Within PET-OMat-S (machine-learned potential), antifluorite Rb2S (+2.4% equibiaxial strain in (110)) is found to have a strain energy of 3.878 meV per atom and an average of the two in-plane principal stresses (tension taken as positive) of 0.616 GPa. Within PET-OMat-S (machine-learned potential), trigonal AlBN2 (P3m1, trigonal) (-0.75% axial strain in the [1-100] direction) is found to have a strain energy of 0.513 meV per atom and a stress along the uniaxial loading direction (positive for tension) of -2.556 GPa. cristobalite-type BPO4 (I-4) (+1% biaxial strain in the (100) plane) was studied in PBEsol+D3, where its strain energy equals 1.363 meV per atom and its average of the two in-plane principal stresses (tension taken as positive) equals 2.209 GPa. orthorhombic Cd3F2Br2Cl2 (Fmmm, orthorhombic) (uniaxially strained by +2% along [010], zero transverse strain) was studied in PET-OMAD-S+D3(BJ) (machine-learned potential), where its strain energy equals 1.797 meV per atom and its stress along the uniaxial loading direction (positive for tension) equals 1.010 GPa. cubic AlSb (F-43m, cubic) (-1.5% axial strain in the [110] direction) was studied in GGA-PBE, where its strain energy equals 1.674 meV per atom and its stress along the uniaxial loading direction (positive for tension) equals -1.173 GPa. tetragonal ordered AlAs0.5Sb0.5 (P-4m2, tetragonal) (-2.4% axial strain in the [001] direction) was studied in GGA-PBEsol, where its strain energy equals 2.790 meV per atom and its stress along the uniaxial loading direction (positive for tension) equals -1.374 GPa. trigonal CdAs2O6 (P-31m, trigonal) (uniaxially strained by +2.25% along [0001], zero transverse strain) was studied in GGA-PBEsol, where its strain energy equals 2.444 meV per atom and its stress along the uniaxial loading direction (positive for tension) equals 3.535 GPa. zinc-blende ZnSe (F-43m) (+1% biaxial strain in the (111) plane) was studied in GGA-PBEsol, where its strain energy equals 1.502 meV per atom and its average of the two in-plane principal stresses (tension taken as positive) equals 1.284 GPa. rock-salt ZrN (Fm-3m, cubic) (+3% equibiaxial strain in (001)) was studied in MACE-MPA-0 (machine-learned potential), where its strain energy equals 32.77 meV per atom and its average of the two in-plane principal stresses (tension taken as positive) equals 13.21 GPa. half-Heusler MnPtSn (F-43m, cubic) (+1% equibiaxial strain in (111)) was studied in SevenNet-0 (machine-learned potential), where its strain energy equals 1.324 meV per atom and its average of the two in-plane principal stresses (tension taken as positive) equals 1.063 GPa. Within GGA-PBEsol, cubic BAs (F-43m, cubic) (+3.6% axial strain in the [111] direction) is found to have a strain energy of 17.08 meV per atom and a stress along the uniaxial loading direction (positive for tension) of 10.93 GPa. zinc-blende ZnS (F-43m, cubic) (+2.4% equibiaxial strain in (001)) was studied in LDA, where its strain energy equals 6.518 meV per atom and its average of the two in-plane principal stresses (tension taken as positive) equals 2.280 GPa. B2 PdCu (Pm-3m, cubic) (+3% biaxial (110) strain at constant perpendicular cell length) was studied in PET-OMAD-S (machine-learned potential), where its strain energy equals 25.49 meV per atom and its average of the two in-plane principal stresses (tension taken as positive) equals 9.659 GPa. zinc-blende GaP (F-43m) (+0.5% biaxial strain in the (001) plane) was studied in GFN1-xTB (tight binding), where its strain energy equals 0.369 meV per atom and its average of the two in-plane principal stresses (tension taken as positive) equals 0.526 GPa. MnP-type NiSi (Pnma, orthorhombic) (applied [100]–[001] shear of +4.5%) was studied in MACE-MPA-0 (machine-learned potential), where its strain energy equals 9.863 meV per atom and its shearing stress equals 5.742 GPa. Within MACE-MPA-0 (machine-learned potential), TaW3Si8 (I4/mmm) (+2% uniaxial strain along [001]) is found to have a strain energy of 9.826 meV per atom and a stress along the uniaxial loading direction (positive for tension) of 11.35 GPa. Within Buckingham (force field), anatase TiO2 (I41/amd) (+1.5% biaxial strain in the (110) plane) is found to have a strain energy of 3.147 meV per atom and an average of the two in-plane principal stresses (tension taken as positive) of 2.935 GPa. rhombohedral ordered Hg0.5Zn0.5S (R3m, rhombohedral) (+1% equibiaxial strain in (0001)) was studied in PBE+D3(BJ), where its strain energy equals 1.110 meV per atom and its average of the two in-plane principal stresses (tension taken as positive) equals 0.985 GPa. Within PET-MAD-S 1.6 (machine-learned potential), TaNbP2 (Imm2) (+2% biaxial strain in the (001) plane, other dimensions held) is found to have a strain energy of 16.18 meV per atom and an average of the two in-plane principal stresses (tension taken as positive) of 7.922 GPa. SnGeSSe (R3m) (+3% biaxial strain in the (0001) plane) was studied in GGA-PBEsol, where its strain energy equals 10.90 meV per atom and its average of the two in-plane principal stresses (tension taken as positive) equals 2.562 GPa. Within PET-OMAD-S+D3(BJ) (machine-learned potential), a nanosheet of Al4TeSe2S (uniaxially strained in-plane by +4%, normal to a shortest lattice vector, remaining dimensions unchanged) is found to have a strain energy of 9.061 meV per atom and a uniaxial stress (tension positive) of 2.427 N/m. 3C-SiC (F-43m, cubic) (+1.2% axial strain in the [110] direction) was studied in PET-MAD-S 1.6 (machine-learned potential), where its strain energy equals 1.843 meV per atom and its stress along the uniaxial loading direction (positive for tension) equals 4.829 GPa. Within r²SCAN+D3(BJ), trigonal GeSSe (P3m1, trigonal) (-1% axial strain in the [0001] direction) is found to have a strain energy of 0.332 meV per atom and a stress along the uniaxial loading direction (positive for tension) of -0.305 GPa. Within GGA-PBE, trigonal ordered In0.5Al0.5N (P3m1, trigonal) (-0.8% equibiaxial strain in (0001)) is found to have a strain energy of 1.876 meV per atom and an average of the two in-plane principal stresses (tension taken as positive) of -2.521 GPa. Within PET-OMat-S (machine-learned potential), rhombohedral ordered In0.5Ga0.5N (R-3m, rhombohedral) (-3% biaxial (0001) strain at constant perpendicular cell length) is found to have a strain energy of 30.45 meV per atom and an average of the two in-plane principal stresses (tension taken as positive) of -15.56 GPa. Within PBE+D3, face-centered tetragonal In (uniaxially strained by +2.4% along [100], zero transverse strain) (remark: doubtful) is found to have a strain energy of 1.731 meV per atom. trigonal In2AlSb2As (P3m1, trigonal) (-1.2% equibiaxial strain in (0001)) was studied in PET-MAD-S 1.6 (machine-learned potential), where its strain energy equals 2.824 meV per atom and its average of the two in-plane principal stresses (tension taken as positive) equals -1.240 GPa. Within r²SCAN, NaNO2 (Imm2) (+0.5% biaxial strain in the (010) plane) is found to have a strain energy of -0.043 meV per atom and an average of the two in-plane principal stresses (tension taken as positive) of 0.265 GPa.